First-principles data

Within optB86b-vdW, SrMgAl2 (R3m) (remark: doubtful: it includes the strain energy of another functional's geometry) is found to have a formation enthalpy of -0.10 eV/atom.

In the lab, HfSi (Pnma) shows a formation enthalpy of -142 kJ/mol, or -0.737 eV/atom (298 K). Within DFT-PBEsol, HfSi (Fm-3m) is found to have a formation enthalpy of -0.60 eV/atom.

Within DFT-r2SCAN, ZrCo3Rh4 (I4/mmm) is found to have a formation enthalpy of -0.24 eV/atom.

K3CaCd2F9 (P-3m1) was studied in DFT-r2SCAN, where its formation enthalpy equals -3.02 eV/atom.

Within DFT-r2SCAN, Sc2ZnP (Amm2) is found to have a formation enthalpy of -0.95 eV/atom.

Within DFT-r2SCAN, Sc2Mn2Ge2C (C2/m) is found to have a formation enthalpy of -0.58 eV/atom.

Fe2Zn3 (I4/mmm) was studied in r2SCAN+rVV10, where its formation enthalpy equals -0.01 eV/atom.

C4H8F4O2Te (C2/c) was studied in r2SCAN+rVV10, where its formation enthalpy equals -0.86 eV/atom.

ZrHfNb2N4 (P3m1) was studied in DFT-PBEsol, where its formation enthalpy equals -1.57 eV/atom.

Lu2TaNbO8 (P-1) was studied in DFT-PBEsol, where its formation enthalpy equals -3.28 eV/atom.

Within DFT-r2SCAN, CaCu4Sn2 (I4/mcm) is found to have a formation enthalpy of -0.22 eV/atom.

LaRuIn (C2/m) was studied in DFT-r2SCAN, where its formation enthalpy equals -0.48 eV/atom.

Y3HfInAlSi4 (Pm) was studied in DFT-r2SCAN, where its formation enthalpy equals -0.66 eV/atom.

BaAu3Sb (Cmcm) was studied in r2SCAN+rVV10, where its formation enthalpy equals -0.59 eV/atom.

Within DFT-r2SCAN, TiTaCAs (P63mc) is found to have a formation enthalpy of -0.90 eV/atom.

Within DFT-r2SCAN, La3O4 (R-3m) is found to have a formation enthalpy of -3.49 eV/atom.

jeppeite (potassium hexatitanate) was studied in DFT-PBE, where its formation enthalpy equals -2.93 eV/atom.

Al5AsP4 (Cmc21) was studied in r2SCAN+rVV10, where its formation enthalpy equals -0.70 eV/atom.

Within DFT-r2SCAN, La2ZnP4 (P-4m2) is found to have a formation enthalpy of -1.02 eV/atom.

BiIn3S4 (Cc) was studied in r2SCAN+rVV10, where its formation enthalpy equals -0.54 eV/atom.

Within DFT-r2SCAN, C15 CaIr2 (Fd-3m) is found to have a formation enthalpy of -0.52 eV/atom.

Within DFT-r2SCAN, MoFeIr2 (I4/mmm) is found to have a formation enthalpy of -0.23 eV/atom.

Mn3Ni5 (Cmmm) was studied in DFT-r2SCAN, where its formation enthalpy equals -0.22 eV/atom.

Within r2SCAN+rVV10, Pd4Au6Po4Te7 (P-3m1) is found to have a formation enthalpy of -0.08 eV/atom.

Within DFT-r2SCAN, Pt4Sn12Bi (Im-3) is found to have a formation enthalpy of -0.22 eV/atom.

Within DFT-r2SCAN, K4YNp3O12 (Im-3m) is found to have a formation enthalpy of -2.99 eV/atom.

LaIrSn (P-62m) was studied in DFT-r2SCAN, where its formation enthalpy equals -0.88 eV/atom.

Within SCAN, CaCuAs (P6_3/mmc) (remark: doubtful: it includes the strain energy of another functional's geometry) is found to have a formation enthalpy of -0.91 eV/atom.

Within DFT-r2SCAN, Mg2Zn4S4TeSe (Cm) is found to have a formation enthalpy of -1.07 eV/atom.

Within DFT-r2SCAN, Sr3V2MoGe3 (Pmmn) is found to have a formation enthalpy of -0.37 eV/atom.

Within DFT-r2SCAN, In3AlAs4 (Cm) (P1 configuration, 46% heteroatomic pairs) is found to have a formation enthalpy of -0.44 eV/atom.

SnGeSe3 (P2_1/c) was studied in r2SCAN-L (remark: doubtful: it includes the strain energy of another functional's geometry), where its formation enthalpy equals -0.35 eV/atom.